Computed values

Q: What does r2SCAN+U give for spinel CdFe2O4 (Fd-3m)?
A: The phonon mean free path at 50% cumulative lattice thermal conductivity at room temperature (BTE, r2SCAN+U) is 78.3 nm and the four-phonon scattering fraction for heat-carrying modes at room temperature from the Boltzmann transport equation with r2SCAN+U is 5.6 %.

Q: What does r2SCAN+U give for KV(HPO4)(PO4) (Pc, No. 7)?
A: The phonon mean free path at 50% cumulative lattice thermal conductivity at room temperature (BTE, r2SCAN+U) is 3.8 nm and the four-phonon scattering fraction for heat-carrying modes at room temperature from the Boltzmann transport equation with r2SCAN+U is 26.0 %.